Computed values

When NaLi₂Sr₈Cu₂Si₄Cl₅ [P2/m] is calculated with r2SCAN+rVV10, the conventional cell volume is 1154 Å³, the number of formula units Z is 2 and the volume per atom is 26.22 Å³.
We ran r2SCAN+D3(BJ) on HfSSe [P3m1] and found that its conventional cell volume is 284.6 Å³ and its number of atoms in the cell is 12.
When Fe₂CoNiB₄ [Pm] is calculated with GGA-PBEsol, the conventional cell volume is 61.24 Å³ and the number of formula units Z is 1.
When CsTaO3 [Pm-3m] is calculated with SevenNet-0 (machine-learned potential), the conventional cell volume is 71.05 Å³ and the number of atoms in the cell is 5.
When Ba₃FeRuO₈ [R3m] is calculated with GGA-PBEsol, the conventional cell volume (hexagonal axes) is 607.8 Å³ and the number of formula units Z is 3.
We ran rev-vdW-DF2 on SnCd3Se2Te2 [P4mm] and found that its conventional cell volume (Z = 1) is 213.0 Å³.
We ran HSE on Hf₂Cr [C2/m] and found that its conventional cell volume is 221.9 Å³ and its number of formula units Z is 4.
We ran GGA-PBEsol on In2PSb [P-4m2] and found that its conventional cell volume is 119.2 Å³, its number of atoms in the cell is 4 and its volume per atom is 29.79 Å³.
When RbAu3Tl4 [P4/mmm] is calculated with r²SCAN, the conventional cell volume is 228.0 Å³ and the number of atoms in the cell is 8.
We ran r²SCAN on ScTi2PtN [I4/mcm] and found that its conventional cell volume is 288.8 Å³ and its number of atoms in the cell is 20.
We ran GGA-PBEsol on Mg₂SmNd [Fm3̄m] and found that its conventional cell volume (Z = 4) is 468.2 Å³.
When RuPtCuAl [Pmmm] is calculated with GGA-PBEsol, the conventional cell volume is 52.70 Å³, the number of formula units Z is 1 and the volume per atom is 13.17 Å³.
When Mg₄IrPtSi₂ [P6̄m2] is calculated with GGA-PBEsol, the conventional cell volume (Z = 1) is 132.8 Å³.
When HfNb2N3 [P2/m] is calculated with PET-OMat-S (machine-learned potential), the conventional cell volume is 135.3 Å³ and the number of formula units Z is 2.
When RhSb₃ [Im3̄] is calculated with PET-MAD-S 1.6 (machine-learned potential), the conventional cell volume is 805.0 Å³, the number of atoms in the cell is 32 and the volume per atom is 25.15 Å³.
When AgHF2 [P63/mmc] is calculated with HSE, the conventional cell volume is 117.6 Å³, the number of atoms in the cell is 8 and the volume per atom is 14.70 Å³.